Computed values

We ran r²SCAN+rVV10 on La6CBi2N (space group Fm-3m) (remark: metallic, and in good metals electrons carry most of the heat) and found that its B/G is 1.78, its longitudinal speed of sound is 4.03 km/s, its transverse speed of sound is 2.28 km/s, its mean sound velocity vm is 2.54 km/s, its Debye temperature is 251 K and its theoretical minimum κL is 0.53 W/mK.